Calculated properties

monoclinic UGa₂BaBr₈ (space group P2/m); r2SCAN+U; convex hull distance ΔE_hull: 134 meV atom⁻¹; density ρ: 4.09 g/cc
rhombohedral USc₃Li₃Se₈ (space group R3̄m); r2SCAN meta-GGA; abs(C_Q) for Sc: 2.97 MHz; highest-frequency Sc NQR line: 0.618 MHz
monoclinic VPbCsSe₄ (space group P2₁/m); r2SCAN+rVV10; calculated bandgap: 1.43 eV
Y4NiSb (space group P21/m); r2SCAN meta-GGA; partial DOS of Y 4d states at E_F per eV and Y atom: 0.69; partial DOS of Ni 3d states at E_F per eV and Ni atom: 0.24; partial DOS of Sb 5s states at E_F per eV and Sb atom: 0.011; partial DOS of Sb 5p states at E_F per eV and Sb atom: 0.11
rhombohedral HfBaSb₂ (space group R3̄m), constrained to the BaHfAs₂ lattice; OFR2; DOS near E_F (about ±0.2 eV): 0.207 states/eV per atom; mean carrier speed at the Fermi energy: 6.820 10⁵ m/s
orthorhombic TiMgN₂ (space group Pnma), holes; HSE06+SOC; (PF/τ)_max (300 K): 3.4 ×10¹⁰ W/(m K² s); (PF/τ)_max (600 K): 9.5 ×10¹⁰ W/(m K² s); (PF/τ)_max (900 K): 17 ×10¹⁰ W/(m K² s)
Ca2US4 (space group Pbam); r2SCAN meta-GGA; hole eff. mass (c direction): 1.2 m_0; m_h* along a: 8.0 m_0
monoclinic CdPbSrO₂Br₂ (space group Cm); r2SCAN meta-GGA; effective mass of holes at 19° to the bc-plane normal: 1.4 m_0; effective mass of holes in the b direction: 2.6 m_0; hole band mass in a direction inclined at 19° to [001]: 3.1 m_0
SrTiGe2O7 (space group C2); r2SCAN meta-GGA; C44: 78.8 GPa; C55: 79.8 GPa; C66: 52.8 GPa; C15: 7.8 GPa; C25: 31.8 GPa; C35: 17.7 GPa
rhombohedral niobium disulfide (space group R3̄m); r2SCAN+D3(BJ); lattice constant a: 3.370 Å; c: 18.10 Å; density ρ: 4.394 g/cc; mean nearest-neighbor separation: 2.473 Å; minimum first-shell distance around S: 2.473 Å; first-shell S bond distance (max.): 2.473 Å [measured: NbS2 (phase not stated): density = 4.4 g/cm³]
rhombohedral TaZrB₄ (space group R3̄m); the Boltzmann equation for a metal (on r2SCAN's electron-phonon coupling, with PBEsol's spin-orbit correction); electron mean free path λ at 300 K (r2SCAN, with any SOC correction): 36.9 nm; phonon-limited electrical resistivity at 300 K: 8.74 micro-ohm cm; line resistivity at 8 nm linewidth and 300 K (square cross-section, r2SCAN with any spin-orbit coupling correction): 38.8 micro-ohm cm; Drude relaxation time at 300 K (r2SCAN, with any spin-orbit correction): 42.7 fs; resistivity along the most resistive direction divided by that along the least resistive (r²SCAN, any spin-orbit correction included): 1.01; lowest principal value of ρ_e-ph at 300 K from r2SCAN with any correction for spin-orbit interaction: 8.69 micro-ohm cm
orthorhombic Zn₃Cu₄Ni (space group Immm); r2SCAN meta-GGA; plasma frequency: 7.04 eV; rms Fermi velocity ⟨v_F²⟩^(1/2): 9.42 ×10⁵ m/s; resistivity–mean free path product (ρλ): 9.60 ×10⁻¹⁶ Ω m²; smallest principal plasma frequency: 5.96 eV; maximum plasma frequency: 7.85 eV; resistivity–mean free path product along the best axis: 7.97 ×10⁻¹⁶ Ω m²